Computed values

With r²SCAN+U shifted to the HSE06 gap, we obtain for UNpCl₆ in R3̄ a calculated absorption threshold measured from the band-gap energy of 0.03 eV, a threshold energy for direct absorption of 10 per micrometer of 2.91 eV, a direct optical absorption coefficient α at λ = 589 nm of 0.00 per μm and a limiting efficiency of a 0.5-micrometre-thick solar cell based on the direct absorption spectrum of 5.3 %.

Calculations on AgBi₂CuO₂Se₂ in P4̄m2 with r²SCAN shifted to the HSE06 gap+SOC yield a calculated absorption threshold measured from the band-gap energy of 0.22 eV, a threshold energy for direct absorption of 10 per micrometer of 1.70 eV, a direct optical absorption coefficient α at λ = 589 nm of 30 per μm and a limiting efficiency of a 0.5-micrometre-thick solar cell based on the direct absorption spectrum of 24.0 %.

Calculations on TlUOsO6 in Imma with r²SCAN shifted to the HSE06 gap yield a calculated absorption threshold measured from the band-gap energy of 0.24 eV, a threshold energy for direct absorption of 10 per micrometer of 2.15 eV and a limiting efficiency of a 0.5-micrometre-thick solar cell based on the direct absorption spectrum of 21.8 %.

With r²SCAN+rVV10 shifted to the HSE06 gap, we obtain for BaYAgS₃ in C2/m a calculated absorption threshold measured from the band-gap energy of 0.80 eV, a threshold energy for direct absorption of 10 per micrometer of 3.52 eV, a direct optical absorption coefficient α at λ = 589 nm of 0.34 per μm and a limiting efficiency of a 0.5-micrometre-thick solar cell based on the direct absorption spectrum of 10.6 %.

Calculations on NaTlWCl₆ in P3̄1c with r²SCAN+U+rVV10 shifted to the HSE06 gap yield a calculated absorption threshold measured from the band-gap energy of 0.16 eV, a threshold energy for direct absorption of 10 per micrometer of 3.29 eV, a direct optical absorption coefficient α at λ = 589 nm of 0.13 per μm and a limiting efficiency of a 0.5-micrometre-thick solar cell based on the direct absorption spectrum of 12.2 %.

Calculations on Tl₂InAt₃ in Immm with r²SCAN shifted to the HSE06 gap+SOC yield a calculated absorption threshold measured from the band-gap energy of 0.04 eV, a threshold energy for direct absorption of 10 per micrometer of 1.90 eV, a direct optical absorption coefficient α at λ = 589 nm of 18 per μm and a limiting efficiency of a 0.5-micrometre-thick solar cell based on the direct absorption spectrum of 31.5 %.

With r²SCAN shifted to the HSE06 gap, we obtain for AgCu(SeO₄)₂ in P1̄ a calculated absorption threshold measured from the band-gap energy of 0.16 eV, a threshold energy for direct absorption of 10 per micrometer of 2.16 eV, a direct optical absorption coefficient α at λ = 589 nm of 3.2 per μm and a limiting efficiency of a 0.5-micrometre-thick solar cell based on the direct absorption spectrum of 19.2 %.

Calculations on CsPu₂Cl₅ in Immm with r²SCAN+rVV10 shifted to the HSE06 gap yield a calculated absorption threshold measured from the band-gap energy of 0.10 eV, a threshold energy for direct absorption of 10 per micrometer of 1.34 eV, a direct optical absorption coefficient α at λ = 589 nm of 21 per μm and a limiting efficiency of a 0.5-micrometre-thick solar cell based on the direct absorption spectrum of 29.5 %.